| crystal | space group | method | remark | result |
|---|---|---|---|---|
| HfTeS4 | C2/m | OFR2 | doubtful | effective mass of electrons 0.39 m₀ |
| cubic Lu₂Ge₂O₇ | - | r2SCAN | without LO-TO splitting | highest-frequency Γ mode without LO–TO splitting 783 1/cm |
| tetragonal Ag₅AuF₈ (silver gold fluoride) | I-4 | r2SCAN | - | stiffness coefficient c16 -4.7 GPa |
| tetragonal intermetallic YSc₃Pd₄ | P4/mmm | r2SCAN | - | B_0 114 GPa |